crystal, space group, theory, result, observed
Ag2H, P-3m1, GGA-PBEsol, density 9.945 g/cm3; mean NN distance 2.119 angstrom; a-axis length 2.920 angstrom; c-axis length 4.901 angstrom; mean distance d_avg of the 6 nearest atoms from the H site 2.119 angstrom, -
HfCoSi, Pnma, r²SCAN, density 10.25 g/cm3; E_compound − E_competing phases -50 meV per atom; atomisation energy per atom 6.06 eV/atom; density of states at the Fermi energy 0.40 per eV per atom, -
LaBi2O4Br, P4/mmm, r²SCAN, density 7.84 g/cm3; E_compound − E_competing phases -64 meV per atom; atomisation energy per atom 4.77 eV/atom, -
LiScF4 (lithium scandium tetrafluoride), I41/a, r²SCAN, density 3.42 g/cm3; E_compound − E_competing phases -9 meV per atom; atomisation energy per atom 5.42 eV/atom, -
TlCuTe, P63/mmc, r2SCAN+rVV10, density 8.07 g/cm3; E_compound − E_competing phases 44 meV per atom; atomisation energy per atom 3.17 eV/atom; density of states at the Fermi energy 0.01 per eV per atom, -
ZnFeOCl3, P21, r2SCAN+U+rVV10, density 2.92 g/cm3; E_compound − E_competing phases 119 meV per atom, -
Cu2CdSiTe4, Pmm2, r2SCAN+rVV10, density 5.82 g/cm3; E_compound − E_competing phases 49 meV per atom; atomisation energy per atom 3.22 eV/atom; density of states at the Fermi energy 0.12 per eV per atom, "Cu2CdSiTe4 (tetragonal, I-42m): density = 5.8811 g/cm³ (calculated from X-ray cell)"
BaAg2MgV2O8, P-3, r²SCAN, density 5.32 g/cm3; E_compound − E_competing phases -9 meV per atom; atomisation energy per atom 5.32 eV/atom, -
PdGa, P213, r²SCAN, density 9.92 g/cm3; E_compound − E_competing phases -75 meV per atom; atomisation energy per atom 4.13 eV/atom; density of states at the Fermi energy 0.26 per eV per atom, -
Li5Mn3P4, P-42m, r²SCAN, density 2.76 g/cm3; E_compound − E_competing phases 20 meV per atom; atomisation energy per atom 3.33 eV/atom; density of states at the Fermi energy 0.33 per eV per atom, -
AgZr3Se6, P-31m, r2SCAN+rVV10, density 5.86 g/cm3; E_compound − E_competing phases 42 meV per atom; atomisation energy per atom 5.10 eV/atom; density of states at the Fermi energy 0.34 per eV per atom, -
CsMnF4, P4/mbm, r2SCAN+U, density 4.29 g/cm3, -